Q: What does DFT-PBEsol give for BaSrW2O8 [I-4m2]?
A: The bulk modulus B is 61 GPa.

Task: estimate the r2SCAN+rVV10 result for rhombohedral boron monoselenide [R-3m, rhombohedral].
Answer: bulk modulus B 51 GPa

Task: estimate the PBE+D3 result for MnSiO3 [P21/c] (remark: D3 may have made this false).
Answer: bulk modulus B 83 GPa
As measured, it has a bulk modulus of 102 GPa (clinopyroxene P21/c).

Q: What does PET-OMat-S (machine-learned potential) give for orthorhombic Pb2CdSnTe4 [Cccm, orthorhombic]?
A: The bulk modulus B is 40 GPa.

Task: estimate the DFT-r2SCAN result for tetragonal La2CuN2 [I4/mmm, tetragonal].
Answer: bulk modulus B 111 GPa

Q: What does DFT-r2SCAN give for orthorhombic Pd3Pt2Sb [Cmmm, orthorhombic]?
A: The bulk modulus B is 195 GPa.

Q: What does DFT-PBEsol give for monoclinic Na2Pb2Se3 [C2/m, monoclinic]?
A: The bulk modulus B is 24 GPa.

Task: estimate the DFT-r2SCAN result for monoclinic TiMoAs4 [Cm, monoclinic].
Answer: bulk modulus B 128 GPa

Task: estimate the DFT-r2SCAN result for tetragonal ZnIn4Ga [I422, tetragonal].
Answer: bulk modulus B 48 GPa

Q: What does DFT-PBEsol give for V2WMo2 [R-3m]?
A: The bulk modulus B is 257 GPa.

Task: estimate the DFT-r2SCAN result for tetragonal La2AuIn [P4/mmm, tetragonal].
Answer: bulk modulus B 60 GPa

Task: estimate the DFT-r2SCAN result for rhombohedral Ba2Sr(PO4)2 [R-3m, rhombohedral].
Answer: bulk modulus B 83 GPa

Task: estimate the HSE06+D3(BJ) result for monoclinic TiSn2S6 [C2/m, monoclinic].
Answer: bulk modulus B 44 GPa

Task: estimate the DFT-r2SCAN result for tetragonal Ca2MgIr4P3 [P-4m2, tetragonal].
Answer: bulk modulus B 159 GPa

Task: estimate the DFT-r2SCAN result for orthorhombic MgTiB4 [Immm, orthorhombic].
Answer: bulk modulus B 203 GPa

Task: estimate the r2SCAN+U result for monoclinic NaMn6(P3O10)(P2O7)2 [P21/m, monoclinic].
Answer: bulk modulus B 94 GPa